DFT results

PBEsol+DMFT run on La3FeAl3Si2 (P-62m), (10-10) surface, 6.1 Å film finished: electronic specific heat coefficient = 37.125 mJ/(mol K²)
PBEsol+DMFT run on Gd-Ti-Mn compound GdTi2Mn3 (P4/mmm) (remark: not the ground state) finished: electronic specific heat coefficient = 54.930 mJ/(mol K²)
PBEsol+DMFT run on LaTiAlGe2 (I-4m2) finished: electronic specific heat coefficient = 9.520 mJ/(mol K²)
PBEsol+DMFT run on cobalt silicide CoSi2 (I4/mcm) finished: electronic specific heat coefficient = 2.859 mJ/(mol K²) [observed: CoSi2 (Fm-3m): Sommerfeld coefficient = 3.69 mJ/(mol K²) (low-temperature specific heat)]
PBEsol+DMFT run on Mg-Sc-Rh-Ag compound Mg2Sc2RhAg3 (I4/mmm) finished: electronic specific heat coefficient = 12.784 mJ/(mol K²)
PBEsol+DMFT run on Co-Al compound Co5Al (P-62m) finished: electronic specific heat coefficient = 62.40 mJ/(mol K²)
PBEsol+DMFT run on V3Mo2 (Fmmm) finished: electronic specific heat coefficient = 14.495 mJ/(mol K²)
PBEsol+DMFT run on TiSi2-type TiGe2, -1.5% uniaxial strain along [001] finished: electronic specific heat coefficient = 2.652 mJ/(mol K²)
PBEsol+DMFT run on iron titanium silicide FeTi2Si2 (Immm), +4.5% shear strain between [001] and [010] finished: electronic specific heat coefficient = 10.705 mJ/(mol K²)
PBEsol+DMFT run on TiW2SiC4 (P3m1), +2% biaxial strain in the (0001) plane, other dimensions held finished: electronic specific heat coefficient = 12.064 mJ/(mol K²)
PBEsol+DMFT run on ordered Zr0.6Ti0.4N (I4/mmm) finished: electronic specific heat coefficient = 2.174 mJ/(mol K²)
PBEsol+DMFT run on hafnium titanium tungsten carbide Hf2TiW3C2 (P3m1) finished: electronic specific heat coefficient = 19.776 mJ/(mol K²)
PBEsol+DMFT run on Ti-Co-Ag compound Ti5Co4Ag (P4/mmm) finished: electronic specific heat coefficient = 48.32 mJ/(mol K²)
PBEsol+DMFT run on AgCdZn4NiFe (Pmmm), 1 + 1 superlattice finished: electronic specific heat coefficient = 55.176 mJ/(mol K²)
PBEsol+DMFT run on titanium telluride TiTe3 (P4/mmm) finished: electronic specific heat coefficient = 83.12 mJ/(mol K²)
PBEsol+DMFT run on chromium boride CrB2 (R-3m) finished: electronic specific heat coefficient = 3.495 mJ/(mol K²) [observed: CrB2 (P6/mmm): Sommerfeld coefficient = 13.59 mJ/(mol K²)]
PBEsol+DMFT run on manganese boride Mn2B (Fddd) finished: electronic specific heat coefficient = 7.914 mJ/(mol K²) [observed: Mn2B (phase not stated): Sommerfeld coefficient = 13.761 mJ/(mol K²)]
PBEsol+DMFT run on TiCu2Ga (Fm-3m) finished: electronic specific heat coefficient = 4.580 mJ/(mol K²)
PBEsol+DMFT run on ZrNbGe2Sb2 (P4mm) finished: electronic specific heat coefficient = 4.332 mJ/(mol K²)
PBEsol+DMFT run on Y-Al-Co-Ir compound Y2AlCo2Ir (C2/m) finished: electronic specific heat coefficient = 15.642 mJ/(mol K²)
PBEsol+DMFT run on ZrMoSeTe3 (P3m1) finished: electronic specific heat coefficient = 2.544 mJ/(mol K²)
PBEsol+DMFT run on MoV3Se2Te6 (P3m1), on the lattice of W3MoSe2Te6 finished: electronic specific heat coefficient = 56.02 mJ/(mol K²)
PBEsol+DMFT run on tantalum cobalt phosphide TaCoP (Pnma) finished: electronic specific heat coefficient = 6.267 mJ/(mol K²)
PBEsol+DMFT run on Ta-V compound TaV (P4/nmm), 2 + 2 superlattice finished: electronic specific heat coefficient = 9.702 mJ/(mol K²)